DFT results

## Sn<sub>6</sub>Co<sub>7</sub>Y<sub>4</sub> (Im-3m)
r2SCAN meta-GGA results
mean net atomic charge of Y from Bader analysis: 1.62 e
mean net atomic charge of Co from Bader analysis: -0.42 e
mean net atomic charge of Sn from Bader analysis: -0.59 e

## Bi<sub>3</sub>GdO<sub>4</sub>Cl<sub>4</sub> (Pmm2)
r²SCAN+rVV10 results
mean net atomic charge of Gd from Bader analysis: 2.16 e
mean net atomic charge of Bi from Bader analysis: 1.94 e
mean net atomic charge of O from Bader analysis: -1.27 e
mean net atomic charge of Cl from Bader analysis: -0.73 e

## C11H12F6 (P-1)
r²SCAN+rVV10 results
mean net atomic charge of C from Bader analysis: 0.31 e
mean net atomic charge of H from Bader analysis: 0.06 e
mean net atomic charge of F from Bader analysis: -0.68 e

## AlIn<sub>2</sub>Pt<sub>2</sub>PdZr<sub>3</sub> (Amm2)
r2SCAN meta-GGA results
mean net atomic charge of Zr from Bader analysis: 1.70 e
mean net atomic charge of Pd from Bader analysis: -1.92 e
mean net atomic charge of Pt from Bader analysis: -2.35 e
mean net atomic charge of In from Bader analysis: -0.02 e
mean net atomic charge of Al from Bader analysis: 1.57 e